| crystal | symmetry | system | measured | functional | remark | result |
|---|---|---|---|---|---|---|
| orthorhombic Y<sub>2</sub>HfO<sub>5</sub> | Cmcm, #63 | - | - | r²SCAN | - | lowest ω<sub>opt</sub>(Γ) (< 0 if imaginary) 73.68 cm^-1; average κ<sub>L</sub> at 300 K 10.07 W m⁻¹ K⁻¹; directionally averaged lattice thermal conductivity at 300 K without isotope scattering 10.09 W m⁻¹ K⁻¹ |
| monoclinic KBi | P2<sub>1</sub>/c, #14 | - | - | r²SCAN+rVV10 shifted to the HSE06 gap | - | computed E<sub>onset</sub> − E<sub>g</sub> 0.07 eV; threshold energy for direct absorption of 10 per micrometer 1.38 eV; direct absorption coefficient at 589 nm 38 per μm; limiting efficiency of a 0.5-micrometre-thick solar cell based on the direct absorption spectrum 25.4 % |
| orthorhombic Nd<sub>3</sub>Ni<sub>2</sub>Sn<sub>7</sub> | Cmmm, #65 | - | - | r²SCAN | - | Re ε<sub>r</sub> at 633 nm wavelength -4.2; imaginary part of the dielectric function at 633 nm 21 |
| amorphous Al<sub>2</sub>O<sub>3</sub> | - | iron substituting for aluminum, mean over sites | - | r²SCAN | the same calculation in HSE06 failed its lab check; a learned potential made the glass | transition level ε(+/0) measured from the VBM 0.46 eV; acceptor ionization energy (0/-) 3.02 eV; transition level ε(-/2-) measured from the VBM 4.79 eV |
| NdRu4P12 | Im-3 | 99Ru Mössbauer spectrum | - | r²SCAN | - | Ru isomer shift relative to Ru metal -0.21 mm/s; e²qQ for Ru 0.61 mm/s; ruthenium electric field gradient (V<sub>zz</sub>) 7.82 ×10²¹ V/m²; EFG asymmetry parameter η at the Ru site 0.00 |
| tetragonal Li<sub>2</sub>PbGeS<sub>4</sub> | I-42m, #121 | on the r2SCAN structure | band gap 2.41 eV (tetragonal) | DD-r²SCANH with spin-orbit coupling | - | computed E<sub>gap</sub> 2.48 eV |
| hexagonal Ag<sub>3</sub>Sn | P6<sub>3</sub>/mmc, #194 | - | - | r²SCAN | - | D(E<sub>F</sub>) with spin-orbit interaction 0.27 per eV per atom |
| C15H10ClFO3S | P-1 | - | - | r²SCAN+rVV10 | - | sulfur electric field gradient (V<sub>zz</sub>) 1.38 ×10²¹ V/m²; EFG asymmetry parameter η at the S site 0.43; magnitude of e²qQ/h at the S site 2.31 MHz; max. NQR freq. (S) 1.19 MHz; chlorine electric field gradient (V<sub>zz</sub>) 35.1 ×10²¹ V/m²; EFG asymmetry parameter η at the Cl site 0.10 |